Simulation summary

Q: What does r2SCAN shifted to the HSE06 gap + SOC give for LaBiSe3 [Cmcm]?
A: The calculated blueshift of the absorption onset from the bandgap is 0.20 eV, the direct absorption onset at α = 10 μm⁻¹ is 1.73 eV, the optical absorption coefficient for vertical transitions at a wavelength of 589 nm is 24 per μm and the photovoltaic efficiency limit of a 0.5 μm film from direct optical transitions is 13.0 %.

Task: estimate the PET-OMat-S (machine-learned potential) result for BaPt2B2C [I4/mmm].
Answer: enthalpy of formation -0.37 eV atom⁻¹